## Cd6TiO8 (Fm-3m)
PET-MAD-S 1.6 (machine-learned potential) results
cell volume: 798.9 Å³
number of atoms in the cell: 60